Calculated properties

Within rev-vdW-DF2, Bi2InPSe3 in P3m1 is found to have a magnetization M of 0.00 μ_B/atom.